| crystal | space group | method | result |
|---|---|---|---|
| MgAg₂Au₈ | C2/m | r2SCAN meta-GGA | unit cell volume 382.6 Å³; number of atoms in the cell 22 |
| luberoite (Pt₅Se₄) | - | GGA-PBEsol | unit cell volume 330.7 Å³; number of atoms in the cell 18 |
| CaCdSn | P6̄2m | rev-vdW-DF2 | unit cell volume (9 atoms) 235.9 Å³; volume per atom 26.21 Å³ |
| ordered CsRu₂As₁.₅P₀.₅ | Amm2 | SevenNet-0 (machine-learned potential) | unit cell volume 492.4 Å³; number of atoms in the cell 20 |